We ran r2SCAN on Al₄MgPd₃Sr₂ (P4̄m2, No. 115) and found that its energy above hull (E_hull) is 108 meV atom⁻¹, its cohesive energy is 3.77 eV/atom, its electronic DOS g(E_F) is 0.62 per eV per atom, its unenhanced Sommerfeld coefficient γ is 14.7 mJ/(mol K²) and its theoretical density is 4.96 g/cm3. When BaIn6 (P4/nbm) is calculated with r2SCAN, the energy above hull (E_hull) is 36 meV atom⁻¹, the cohesive energy is 2.68 eV/atom, the electronic DOS g(E_F) is 0.27 per eV per atom, the unenhanced Sommerfeld coefficient γ is 4.41 mJ/(mol K²) and the theoretical density is 6.56 g/cm3.